Simulation summary

1. Hg2GeO4 (Fddd): r2SCAN conduction-band effective mass 0.42 m₀